crystal  theory  constant-volume heat capacity (Cv, 50 K) [J/(mol K)]  constant-volume heat capacity (Cv, 100 K) [J/(mol K)]  constant-volume heat capacity (Cv, 200 K) [J/(mol K)]  constant-volume heat capacity (Cv, 298 K) [J/(mol K)]  constant-volume heat capacity (Cv, 600 K) [J/(mol K)]  constant-volume heat capacity (Cv, 1000 K) [J/(mol K)]
pyrochlore cadmium pyroantimonate (Cd2Sb2O7)  r²SCAN  38  95  170  210  254  266
rhombohedral yttrium oxychloride (YOCl)  r2SCAN+rVV10  10.5  31.8  54.6  63.9  71.7  73.8